Calculated properties

Bi2MnZr6 (space group #189)
functional: PBEsol+DMFT
Sommerfeld coefficient γ: 34.281 mJ/(mol K²)